1. CaAu₂GeSe₂S₂ (C2, #5): r2SCAN+rVV10 layer thickness z_max − z_min from atomic coordinates 3.08 Å, repeat distance per layer in the bulk 4.33 Å, shortest interatomic distance between layers 3.26 Å
2. LiMnCl₄ (P-1, #2): r2SCAN+U+rVV10 layer thickness z_max − z_min from atomic coordinates 2.79 Å, repeat distance per layer in the bulk 5.76 Å, shortest interatomic distance between layers 3.58 Å